Simulation summary

[MACE-MPA-0 (machine-learned potential)] In2GaAlS6 (Cm): cell volume (20 atoms) = 434.1 Å³
[DFT-LDA] 4H-lead iodide (P6_3mc, No. 186): cell volume (6 atoms) = 235.3 Å³
[DFT (PBEsol)] AsCo2In (P2_1, No. 4): cell volume = 111.2 Å³, number of formula units Z = 2, volume per atom = 13.90 Å³
[r2SCAN meta-GGA] C6Ta5Zr (C2/m, No. 12): cell volume = 273.1 Å³, number of atoms in the cell = 24